Simulation summary

## Ca$_{3}$SnSe$_{4}$ (R-3m), wavelength: 193
HSE06 with independent particles, at long wavelengths results
zero-frequency refractive index n(0) from HSE06 bands in the IPA: 2.58
static birefringence Δn (HSE06, IPA): 0.009

## TaON (Pca2$_{1}$), wavelength: 193
HSE06 with independent particles, at long wavelengths results
zero-frequency refractive index n(0) from HSE06 bands in the IPA: 2.56
static birefringence Δn (HSE06, IPA): 0.113